crystal  space group  case  functional  remark  specific surface energy [J m-2]
Hf$_3$Sr$_2$S$_8$  C2/m, No. 12  (42-1) slab  r2SCAN+rVV10  -  0.60
cubic perovskite rubidium niobate  -  (100) slab  r2SCAN+rVV10  perhaps lowered by a distortion  0.96
Au$_3$YSi$_2$  C2/m, No. 12  (100) slab, terminated by Si over Au  r2SCAN meta-GGA  -  1.25
GaIn$_2$As$_3$  I-4m2, No. 119  (116) slab, terminated by GaIn2As3 over GaIn2As3  r2SCAN+rVV10  -  0.71
ZnBe$_2$Ca$_2$SrSi$_3$  Cmcm, No. 63  (101) slab  DFT-LDA  -  1.22
Au$_2$La$_5$  C2/c, No. 15  (30-1) slab  r2SCAN meta-GGA  -  0.86
V$_5$TaC$_3$  C2/m, No. 12  (021) slab  r2SCAN meta-GGA  -  3.06
SnMgCaO$_4$  Imma, No. 74  (110) slab, terminated by half a layer of Ca over 2 O  r2SCAN meta-GGA  -  1.11
FeIr2Ni8  C2/m  (110) surface, 6.8 Å film  HISS  doubtful: it includes the strain energy of another functional's geometry  1.75
C$_2$H$_6$N$_4$O$_4$PRb  Fdd2, No. 43  (010) slab, terminated by H (out of NH) over NH (out of NH$_2$), CO, O, H (out of NH$_2$), NH, RbP, N (out of NH) and NH$_2$  r2SCAN+rVV10  -  0.38
cupric chromate (CuCrO$_4$)  Cmcm, No. 63  (111) slab  DFT (PBEsol)  -  0.38
Co$_2$HgS$_4$  Fd-3m, No. 227  (111) slab, NSP calculation  r2SCAN+rVV10  may be polar  1.21
Mg2AgInS4  Cm  (010) surface, 4.1 Å film  PET-OMat-S (machine-learned potential)  -  0.35
W$_2$CuYbO$_8$  P2/c, No. 13  (001) slab, terminated by half a layer of YbCu over O  r2SCAN meta-GGA  -  1.14
RhCr$_3$N  Pm-3m, No. 221  (110) slab  r2SCAN meta-GGA  -  2.33
Zr$_7$Ca$_2$O$_{16}$  R-3, No. 148  (0001) slab, terminated by 3 O over 3 Zr  r2SCAN meta-GGA  -  1.23